DFT-r2SCAN run on NaCa2Se in P4/nmm finished: bulk modulus K = 20 GPa
DFT-r2SCAN run on La2NiGa7 in P-4m2 finished: volume per atom = 19.4 Å³/atom
r²SCAN+rVV10 shifted to the HSE06 gap run on C14H15BrO4S in P-1, no. 2 finished: n (λ = 589 nm, E at 50° to b) = 1.61, index of refraction at 589 nm almost perpendicular to the ab-plane = 1.78, refractive index at 589 nm for light polarized at 26° to a = 1.92
r²SCAN+U+rVV10 run on Mo3CsBr3Cl4 in P-31c, no. 163 finished: bulk-to-shear modulus ratio = 2.22, longitudinal wave velocity = 2.38 km s⁻¹, shear wave velocity = 1.26 km s⁻¹, average sound velocity = 1.41 km s⁻¹, Debye temperature (ΘD) = 137 K, lower limit of lattice thermal conductivity = 0.29 W m⁻¹ K⁻¹
r²SCAN+rVV10 run on ScGeTe4 in Cmc21 finished: second-order elastic constant C11 = 69.5 GPa, second-order elastic constant C12 = 17.6 GPa, second-order elastic constant C13 = 9.3 GPa, second-order elastic constant C22 = 29.0 GPa, second-order elastic constant C23 = 18.6 GPa, second-order elastic constant C33 = 59.2 GPa
DFT-HSE06 run on W2Fe21P6 in Fm-3m finished: computed bandgap energy = 0.00 eV
DFT-r2SCAN run on Ga3Pd2Ba2 in C2/m, no. 12 finished: formation energy per atom = -0.64 eV/atom
DFT-r2SCAN run on RuPaP in P-6m2, no. 187 finished: unscreened plasma frequency = 3.05 eV, √⟨v_F²⟩ = 3.70 ×10⁵ m/s, resistivity–mean free path product (ρλ) = 20.6 ×10⁻¹⁶ Ω m², lowest free-carrier plasma energy = 2.34 eV, maximum plasma frequency = 4.11 eV, ρλ product along the best axis = 12.1 ×10⁻¹⁶ Ω m²
r²SCAN+rVV10 run on fcc Ag finished: bulk modulus K = 113 GPa; vs experiment: bulk modulus = 104 GPa (300 K)
r²SCAN with spin–orbit coupling run on FrRuF6 in R-3m finished: F orbital moment for magnetization along the c axis = 0.004 μ_B, Ru orbital magnetic moment (spin quantization axis along a) = -0.032 μ_B, F orbital magnetic moment (spin quantization axis along a) = 0.004 μ_B
vdW-DF2 run on AgTa in Cmme, no. 67 (remark: doubtful: it includes the strain energy of another functional's geometry) finished: formation energy per atom = 0.22 eV/atom
DFT-r2SCAN run on AgSc2La in P4/mmm, no. 123 finished: net magnetic moment μ = 0.00 μ_B/atom
DFT-r2SCAN run on rutile SnO2 in P42/mnm, at 600 K finished: percentage ratio of third-order to harmonic forces under classical thermal sampling = 18, percent of heat-carrying phonon scattering due to four-phonon processes = 8, Wigner coherence term as a percentage of total κL = 1
r²SCAN+rVV10 run on C8H11FeO5 in P2_1/m, no. 11 finished: effective density of states at the valence band edge at 300 K = 4.2e+20 per cm³, energy offset ΔE to the next same-spin valence band = 0.27 eV
BEEF-vdW run on Mg2Cu in Fddd finished: formation energy per atom = -0.11 eV/atom; vs experiment: formation enthalpy = -6.95 kcal/mol (298 K)
DFT-r2SCAN run on WCr3 in Cmcm finished: magnetization = 0.014 T, electron spin polarisation at εF = -5 %